* La3ScS6 [Pnnm], at 300 K: DFT-r2SCAN wavenumber below which vibrational modes carry 50% of the heat current 49 cm^-1, wavenumber below which vibrational modes carry 90% of the heat current 132 cm^-1
* Zn₂CuF₆ [P2₁/c, No. 14]: r²SCAN shifted to the HSE06 gap direct absorption onset at α = 1 μm⁻¹ 4.75 eV, calculated blueshift of the absorption onset from the bandgap 0.04 eV, direct absorption onset at α = 10 μm⁻¹ 8.18 eV, direct absorption coefficient at 589 nm 0.00 per μm, theoretical maximum power conversion efficiency of a 0.5 μm thick solar cell from direct absorption 0.0 %
* AgLa₃SiSe₇ [P6₃, No. 173], Ag(La), growth conditions most conducive to defect formation: r²SCAN with HSE06 band edges E_f(q = +2, E_F = E_VBM) 1.93 eV, E_f(q = +1, E_F = E_VBM) 1.68 eV, E_f(q = 0, E_F = E_VBM) 1.60 eV, E_f(q = -1, E_F = E_VBM) 2.04 eV, E_f(q = -2, E_F = E_VBM) 3.00 eV
* ScCu8 [I4/mmm]: DFT-r2SCAN ε_1 at 633 nm -9.3, imaginary permittivity ε″ at 633 nm 10
* KGaS2 [C2]: DFT-HSE06 calculated E_g (direct) 4.169 eV
* TiMnF₆ [Fm3̄m, No. 225], (001) slab, 15.8 Å thick: r²SCAN+rVV10 VBM depth below vacuum 6.73 eV
* RuGd₃O₆ [Ia3̄, No. 206], double counting: following, bands: pbesol, kelvin: 600: PBEsol+DMFT at 600 K relative contribution of one type of magnetic ion to the states at the poorer band edge (DMFT) 84 %
* BiI₂Br [C2/m, No. 12]: r²SCAN+rVV10 average self-force constant of Bi 97 N/m, average self-force constant of I 50 N/m, average self-force constant of Br 45 N/m
* Cu(001) on Mo2C(110) (ζ-Fe2N structure): r²SCAN+rVV10 separation work 3.38 J/m², work of adhesion W_ad (at most 2γ_metal) 3.38 J/m², angle of contact 47.7 deg, equilibrium interfacial distance d_0 1.69 Å; vs expt.: Cu on Mo2C: work of adhesion = 2.5 J/m² (1373 K, liquid metal, nonreactive, contact angle)
* Pb₂Pt [I4/mcm, No. 140]: DFT-r2SCAN K_0 83 GPa
* NiCuAgF₆ [P3̄1c, No. 163]: r²SCAN+U K_0 70 GPa
* Ge5SSeTe3 [Cm]: DFT (LDA) lowest ω_opt(Γ) (< 0 if imaginary) 44.98 cm^-1
* RbCu2VS4 [Ama2]: DFT-r2SCAN κ_L along the highest-κ direction at 300 K (r2SCAN, BTE) 1.31 W/m·K, increase in κ_L from natural abundance to isotopically pure at 300 K in r2SCAN 0.63 %
* Cu2Mg11O13 [C2/m]: DFT-r2SCAN shortest Cu–O bond length 1.97 Å, shortest Mg–O bond length 2.02 Å
* Sc3NiAl2 [P4/mmm]: DFT-r2SCAN mean Bader basin volume V_Bader of Sc 11.9 Å³, mean Bader basin volume V_Bader of Ni 21.9 Å³, mean Bader basin volume V_Bader of Al 25.3 Å³
* MnAu2(CN)8·8H2O [P-1]: r²SCAN+rVV10 principal EFG component V_zz at the Mn site -1.45 ×10²¹ V/m², Mn quadrupolar coupling magnitude 11.6 MHz, position of the highest-frequency peak in the manganese NQR spectrum 3.39 MHz